{"compound": "ZnPuF6·3H2O", "space_group": "C2/c", "method": "r2SCAN shifted to the HSE06 gap", "photon energy at which the direct absorption coefficient reaches 1 μm⁻¹ [eV]": 4.02, "computed excess of the optical onset over the energy gap [eV]": 0.05, "photon energy at which the direct absorption coefficient reaches 10 μm⁻¹ [eV]": 5.22, "direct absorption coefficient at 589 nm [per μm]": 0.00, "ideal solar cell efficiency for a 0.5 μm thick absorber with direct absorption only [%]": 0.0}
{"compound": "CH5B9Br5Cs", "space_group": "P4/nmm", "method": "r2SCAN+rVV10 shifted to the HSE06 gap", "photon energy at which the direct absorption coefficient reaches 1 μm⁻¹ [eV]": 5.26, "computed excess of the optical onset over the energy gap [eV]": 0.74, "photon energy at which the direct absorption coefficient reaches 10 μm⁻¹ [eV]": 5.47, "direct absorption coefficient at 589 nm [per μm]": 0.00, "ideal solar cell efficiency for a 0.5 μm thick absorber with direct absorption only [%]": 0.0}
{"compound": "La3MnGa5O14", "space_group": "P321", "method": "r2SCAN+U shifted to the HSE06 gap", "photon energy at which the direct absorption coefficient reaches 1 μm⁻¹ [eV]": 4.23, "computed excess of the optical onset over the energy gap [eV]": 0.04, "photon energy at which the direct absorption coefficient reaches 10 μm⁻¹ [eV]": 4.23, "direct absorption coefficient at 589 nm [per μm]": 0.00, "ideal solar cell efficiency for a 0.5 μm thick absorber with direct absorption only [%]": 0.0}
{"compound": "C18H20N6O6", "space_group": "P-1", "method": "r2SCAN+rVV10 shifted to the HSE06 gap", "photon energy at which the direct absorption coefficient reaches 1 μm⁻¹ [eV]": 4.11, "computed excess of the optical onset over the energy gap [eV]": 0.09, "photon energy at which the direct absorption coefficient reaches 10 μm⁻¹ [eV]": 4.13, "direct absorption coefficient at 589 nm [per μm]": 0.00, "ideal solar cell efficiency for a 0.5 μm thick absorber with direct absorption only [%]": 0.0}
{"compound": "Li2TaNbO6", "space_group": "R3", "method": "r2SCAN shifted to the HSE06 gap", "photon energy at which the direct absorption coefficient reaches 1 μm⁻¹ [eV]": 5.18, "computed excess of the optical onset over the energy gap [eV]": 0.06, "photon energy at which the direct absorption coefficient reaches 10 μm⁻¹ [eV]": 5.45, "direct absorption coefficient at 589 nm [per μm]": 0.00, "ideal solar cell efficiency for a 0.5 μm thick absorber with direct absorption only [%]": 0.0}
{"compound": "CsKPdF6", "space_group": "P3m1", "method": "r2SCAN shifted to the HSE06 gap", "photon energy at which the direct absorption coefficient reaches 1 μm⁻¹ [eV]": 4.69, "computed excess of the optical onset over the energy gap [eV]": 0.11, "photon energy at which the direct absorption coefficient reaches 10 μm⁻¹ [eV]": 6.03, "direct absorption coefficient at 589 nm [per μm]": 0.00, "ideal solar cell efficiency for a 0.5 μm thick absorber with direct absorption only [%]": 0.0}
{"compound": "BaPbHgO2Br2", "space_group": "Cm", "method": "r2SCAN+rVV10 shifted to the HSE06 gap", "photon energy at which the direct absorption coefficient reaches 1 μm⁻¹ [eV]": 3.88, "computed excess of the optical onset over the energy gap [eV]": 0.02, "photon energy at which the direct absorption coefficient reaches 10 μm⁻¹ [eV]": 4.37, "direct absorption coefficient at 589 nm [per μm]": 0.00, "ideal solar cell efficiency for a 0.5 μm thick absorber with direct absorption only [%]": 0.1}
{"compound": "CsRb2MgF5", "space_group": "Immm", "method": "r2SCAN shifted to the HSE06 gap", "photon energy at which the direct absorption coefficient reaches 1 μm⁻¹ [eV]": 8.00, "computed excess of the optical onset over the energy gap [eV]": 0.16, "photon energy at which the direct absorption coefficient reaches 10 μm⁻¹ [eV]": 9.26, "direct absorption coefficient at 589 nm [per μm]": 0.00, "ideal solar cell efficiency for a 0.5 μm thick absorber with direct absorption only [%]": 0.0}
{"compound": "Li2AgCuBr4", "space_group": "Pmn2_1", "method": "r2SCAN+rVV10 shifted to the HSE06 gap", "photon energy at which the direct absorption coefficient reaches 1 μm⁻¹ [eV]": 3.43, "computed excess of the optical onset over the energy gap [eV]": 0.09, "photon energy at which the direct absorption coefficient reaches 10 μm⁻¹ [eV]": 4.92, "direct absorption coefficient at 589 nm [per μm]": 0.00, "ideal solar cell efficiency for a 0.5 μm thick absorber with direct absorption only [%]": 1.6}
{"compound": "BaPoTeO6", "space_group": "P312", "method": "r2SCAN shifted to the HSE06 gap + SOC", "photon energy at which the direct absorption coefficient reaches 1 μm⁻¹ [eV]": 3.54, "computed excess of the optical onset over the energy gap [eV]": 0.08, "photon energy at which the direct absorption coefficient reaches 10 μm⁻¹ [eV]": 3.74, "direct absorption coefficient at 589 nm [per μm]": 0.00, "ideal solar cell efficiency for a 0.5 μm thick absorber with direct absorption only [%]": 1.0}
{"compound": "LiPmS2", "space_group": "R-3m", "method": "r2SCAN shifted to the HSE06 gap", "remark": "4f levels left out", "photon energy at which the direct absorption coefficient reaches 1 μm⁻¹ [eV]": 3.58, "computed excess of the optical onset over the energy gap [eV]": 0.93, "photon energy at which the direct absorption coefficient reaches 10 μm⁻¹ [eV]": 3.64, "direct absorption coefficient at 589 nm [per μm]": 0.00, "ideal solar cell efficiency for a 0.5 μm thick absorber with direct absorption only [%]": 0.7}
{"compound": "RbNa2BiCl6", "space_group": "R3", "method": "r2SCAN+rVV10 shifted to the HSE06 gap", "photon energy at which the direct absorption coefficient reaches 1 μm⁻¹ [eV]": 5.15, "computed excess of the optical onset over the energy gap [eV]": 0.11, "photon energy at which the direct absorption coefficient reaches 10 μm⁻¹ [eV]": 5.24, "direct absorption coefficient at 589 nm [per μm]": 0.00, "ideal solar cell efficiency for a 0.5 μm thick absorber with direct absorption only [%]": 0.0}
{"compound": "RbFeF4", "space_group": "P4/mmm", "method": "r2SCAN+U shifted to the HSE06 gap", "photon energy at which the direct absorption coefficient reaches 1 μm⁻¹ [eV]": 5.13, "computed excess of the optical onset over the energy gap [eV]": 0.22, "photon energy at which the direct absorption coefficient reaches 10 μm⁻¹ [eV]": 5.87, "direct absorption coefficient at 589 nm [per μm]": 0.00, "ideal solar cell efficiency for a 0.5 μm thick absorber with direct absorption only [%]": 0.0}
{"compound": "AgAlO2", "space_group": "P63/mmc", "method": "r2SCAN shifted to the HSE06 gap", "photon energy at which the direct absorption coefficient reaches 1 μm⁻¹ [eV]": 4.39, "computed excess of the optical onset over the energy gap [eV]": 1.54, "photon energy at which the direct absorption coefficient reaches 10 μm⁻¹ [eV]": 4.46, "direct absorption coefficient at 589 nm [per μm]": 0.00, "ideal solar cell efficiency for a 0.5 μm thick absorber with direct absorption only [%]": 0.0}
{"compound": "Rb3ThF7", "space_group": "Cm", "method": "r2SCAN shifted to the HSE06 gap", "photon energy at which the direct absorption coefficient reaches 1 μm⁻¹ [eV]": 8.30, "computed excess of the optical onset over the energy gap [eV]": 0.28, "photon energy at which the direct absorption coefficient reaches 10 μm⁻¹ [eV]": 9.30, "direct absorption coefficient at 589 nm [per μm]": 0.00, "ideal solar cell efficiency for a 0.5 μm thick absorber with direct absorption only [%]": 0.0}
{"compound": "C2H3AgN3O4Re", "space_group": "P-1", "method": "r2SCAN+rVV10 shifted to the HSE06 gap", "photon energy at which the direct absorption coefficient reaches 1 μm⁻¹ [eV]": 4.09, "computed excess of the optical onset over the energy gap [eV]": 0.07, "direct absorption coefficient at 589 nm [per μm]": 0.00, "ideal solar cell efficiency for a 0.5 μm thick absorber with direct absorption only [%]": 0.0}